Computed values

[r2SCAN+rVV10 with HSE06 band edges] PtTeSe/PdS2 van der Waals heterostructure (remark: this method failed a lab check: barrier for holes): ΔE_v (PdS2 relative to PtTeSe) = -0.637 eV
[r2SCAN+rVV10 with HSE06 band edges] Mo0.5W0.5S2 on MoSe2 (remark: this method failed a lab check: barrier for holes): ΔE_v (MoSe2 relative to Mo0.5W0.5S2) = 0.473 eV
[r2SCAN+rVV10 with HSE06 band edges] Mo0.25W0.75Te2 on WTe2 (remark: this method failed a lab check: barrier for holes): ΔE_v (WTe2 relative to Mo0.25W0.75Te2) = 0.0902 eV
[r2SCAN+rVV10 with HSE06 band edges] InSe/PtTeS van der Waals heterostructure (remark: this method failed a lab check: barrier for holes): ΔE_v (PtTeS relative to InSe) = 0.080 eV
[r2SCAN+rVV10 with HSE06 band edges] MoS2/SbI3 van der Waals heterostructure (remark: this method failed a lab check: barrier for holes): ΔE_v (SbI3 relative to MoS2) = -0.227 eV
[r2SCAN+rVV10 with HSE06 band edges] MoSeS/HfSeS van der Waals heterostructure (remark: this method failed a lab check: barrier for holes): ΔE_v (HfSeS relative to MoSeS) = 0.161 eV
[r2SCAN+rVV10 with HSE06 band edges] InOCl/In2Se3-oct van der Waals heterostructure (remark: this method failed a lab check: barrier for holes): ΔE_v (In2Se3-oct relative to InOCl) = 1.82 eV
[r2SCAN+rVV10 with HSE06 band edges] SrFI on HfS2 (remark: this method failed a lab check: barrier for holes): ΔE_v (HfS2 relative to SrFI) = 0.323 eV